SrLaNi₄Si₂ (strontium lanthanum nickel silicide) (P6̄m2) | DFT (r2SCAN) | volume: 17.9 Å³ per atom
La2FeN3 (C2/c) | DFT (r2SCAN) | elastic constant (C44): 77.8 GPa | elastic constant (C55): 85.0 GPa | elastic constant (C66): 49.8 GPa | elastic constant (C15): -20.0 GPa | elastic constant (C25): -5.5 GPa | elastic constant (C35): -1.4 GPa
Bi₂HgNpO₈ (bismuth mercury neptunium oxide) (Cmmm) | DFT (r2SCAN) | mean Bader basin volume (Bi): 17.2 Å³ | mean Bader basin volume (Hg): 20.0 Å³ | mean Bader basin volume (Np): 13.3 Å³ | mean Bader basin volume (O): 14.5 Å³
NiGa₃N₂₀O₅₆ (P1), (101̄) face | r²SCAN+rVV10 (remark: may be polar) | surface energy: 0.24 J/m²
K3In4Bi4 (Immm), (013) surface | r²SCAN+rVV10 | surface energy: 0.41 J/m²
Mg₄In₂N (magnesium indium nitride) (I4₁/amd), (103) face, terminated by Mg (out of Mg₂In) over MgIn (out of Mg₂In) and Mg₂InN | DFT (r2SCAN) | work function: 3.65 eV
Zn₃Te₂Se (Cc) | hybrid DFT (HSE06) | formation energy: -0.69 eV per atom
Zn2SiSe4 (I-42m), holes | HSE06 with spin–orbit coupling | Seebeck coefficient at 300 K (doping 1e+18 per cm³): 659 μV/K | Seebeck coefficient at 300 K (doping 1e+19 per cm³): 462 μV/K | Seebeck coefficient at 300 K (doping 1e+20 per cm³): 272 μV/K | Seebeck coefficient at 300 K (doping 1e+21 per cm³): 120 μV/K
Ga₂In₅Te₅Se₂ (Cm) | DFT (r2SCAN) | lattice constant a: 7.393 Å | lattice constant b: 4.274 Å | lattice constant c: 24.47 Å
InAl₂N₃ (indium aluminum nitride) (P3m1) | hybrid DFT (HSE06) | calculated smallest direct gap: 2.141 eV
Fe3Ni4 (I4/mmm) | DFT (r2SCAN) | magnetic moment: 1.62 μB per atom
MnCu₄Si₂S₇ (C2), temp. 300 K | DFT (r2SCAN) | frequency below which heat is carried in 100 nm grains (50%): 45 cm-1 | frequency below which heat is carried in 100 nm grains (90%): 67 cm-1
Ba-Mg-Ga compound Ba₂Mg₁₆Ga (R3m) | DFT (r2SCAN) | states at the Fermi level: 0.45 per eV per atom
CaV₄O₈ (calcium vanadium oxide) (C2/m) | r²SCAN+U (remark: the magnetic order is undecided) | magnetic moment: 0.46 μB per atom
BiY₈Sb₃Te₄ (R3̄m) | r²SCAN+rVV10 | interband ε2 (3 eV): 8.5 | interband ε2 (5 eV): 10
Na₂CaPaF₈ (sodium calcium protactinium fluoride) (I4̄m2) | DFT (r2SCAN) | electrons per atom (filled shells, Pa 6d): 1.1 | band centre from the valence band top (filled shells, Pa 6d): -7.69 eV | electrons per atom (filled shells, Pa 5f): 1.6 | band centre from the valence band top (filled shells, Pa 5f): -2.65 eV | electrons per atom (filled shells, F 2p): 5.6 | band centre from the valence band top (filled shells, F 2p): -6.62 eV
2H-WS₂ (P6₃/mmc), Cl on the S site (Cl(S)) | hybrid DFT (HSE06) | net spin moment (charge +1): 0 μB | net spin moment (charge 0): 1 μB
Ta-Ni-Al compound Ta₄NiAl (I422) | DFT (PBEsol) (remark: doubtful) | resistivity from phonons at 300 K (in the basal plane): 101.9 μΩ cm | resistivity from phonons at 300 K (along c): 96.27 μΩ cm | electron-phonon coupling constant λ: 1.121 | electrons' mean free path at 300 K: 1.398 nm
GdCuGe (P63/mmc), (11-20) surface, 6.3 Å film | hybrid DFT (HSE06) | density of states within about 0.2 eV of the Fermi level: 0.429 states/eV per atom | spin polarisation near the Fermi level: -7.99 % | largest spin moment on one atom: 7.237 μB
YAlGe₂ (yttrium aluminum germanide) (I4/mmm) | DFT (r2SCAN) | colour CIELAB (L*): 78 | colour CIELAB (a*): -1 | colour CIELAB (b*): 0.00 | colour CIELAB (C*): 1
ZnMn₁₁O₁₆ (zinc manganese oxide) (C222) | r²SCAN+U | magnetisation: 0.19 T
Be(0001) (P6₃/mmc)/Sc₂O₂S(0001) (P6₃/mmc) interface | r²SCAN+rVV10 (remark: this method failed a lab check: work of separation) | work of separation: 0.805 J/m²
HfZrO₄ (hafnium zirconium oxide) (Pc), La on the Zr site complexed with W on the Hf site (La(Zr)–W(Hf)), alloy in an ordered configuration | DFT (r2SCAN) (remark: some electrons of La_Zr–W_Hf(-4) may be the host's own; some electrons of La_Zr–W_Hf(-5) may be the host's own; La_Zr–W_Hf(-5) may not be converged) | transition level above valence band (-4/-5): 4.64 eV
P42/mnm TaO2(100) on Fm-3m Al(111) | r²SCAN+rVV10 | work of separation: 1.35 J/m² | shortest distance across: 1.80 Å | contact potential: 0.30 eV